{"compound": "Pr3Si6N11", "space_group": "P4bm", "method": "r2SCAN+rVV10", "unit cell volume (Z = 2) [Å³]": 495.2}
{"compound": "tetragonal copper zinc silicon selenide", "space_group": "#82", "method": "optB88-vdW", "volume of the conventional unit cell [Å³]": 354.2, "number of formula units Z": 2}
{"compound": "Al2SeS", "space_group": "P-6m2", "method": "PBE+D3(BJ)", "unit cell volume [Å³]": 183.5, "number of formula units Z": 2}
{"compound": "rhombohedral KNa4AuSb2", "space_group": "#166", "method": "SevenNet-0+D3(BJ) (machine-learned potential)", "unit cell volume (hexagonal axes, Z = 3) [Å³]": 661.1, "volume per atom [Å³]": 27.55}
{"compound": "tetragonal La2AuAl7", "space_group": "#115", "method": "MACE-MPA-0 (machine-learned potential)", "cell volume [Å³]": 208.1, "number of formula units Z": 1}
{"compound": "cubic aluminium phosphide", "method": "DFT-PBEsol", "volume of the conventional unit cell (Z = 4) [Å³]": 163.5}
{"compound": "rhombohedral BiAlF6", "space_group": "#148", "method": "DFT-r2SCAN", "conventional cell volume (hexagonal axes, 24 atoms) [Å³]": 332.4}
{"compound": "cubic NbAu3", "space_group": "#225", "method": "DFT-PBE", "conventional cell volume [Å³]": 284.2, "number of formula units Z": 4}